Q: What does evGW0@r2SCAN give for triclinic Ga₂CdS₂Se₂ (P1, no. 1)?
A: The calculated minimum direct band gap is 3.143 eV.

Task: estimate the r2SCAN result for tetragonal AlIn₄Mg₃Sr₂ (P4̄m2, no. 115).
Answer: formation energy per atom -0.34 eV atom⁻¹

Q: What does r2SCAN+U give for Ac2MgCoO6 (Fm-3m)?
A: The net magnetic moment μ is 0.00 μB per atom.

Task: estimate the r2SCAN result for orthorhombic Li₃IO₄ (Pmn2₁, no. 31).
Answer: calculated minimum direct band gap with spin-orbit coupling 3.85 eV